Calculated properties

Calculations on a neutral V_O center (3-fold site) in InAsO₄ (Cmcm) (36 atoms per supercell, pure elements as reference) with HSE06 hybrid DFT yield a defect formation enthalpy ΔHf of 3.1 eV.
With DFT (PBEsol), we obtain for Pb₂H₂O₂ClBr (P3m1) a static k value of 18.
With HSE06 hybrid DFT, we obtain for BaPd(SO4)2 (C2/m) a calculated band-gap energy of 3.3 eV.
With r2SCAN meta-GGA, we obtain for Pd₈Au₂Te (Immm) a L* of 80, a CIELAB a* of 2, a color parameter b* of 3 and a chroma in the CIE L*a*b* colour space of 4.